Calculated properties

BaLa2C6 (Fmmm, no. 69) was studied in r2SCAN+rVV10, where its magnetic moment equals 0.00 μB per formula unit.

YPaPt4 (P4/mmm, no. 123) was studied in r2SCAN meta-GGA, where its net magnetic moment per f.u. equals 0.00 μB.

SrCoF6 (R-3) was studied in r2SCAN+U (remark: the magnetic order is undecided), where its total magnetic moment equals 1.00 μB per formula unit.

Within DFT (PBEsol), Gd2Au2In (P4/mbm, no. 127) is found to have a magnetic moment of 14.30 μB/formula unit.